When orthorhombic Ca2RuO4 (dicalcium ruthenate) (No. 61) is calculated with r²SCAN, the net magnetic moment μ is 0.0 μ_B/atom.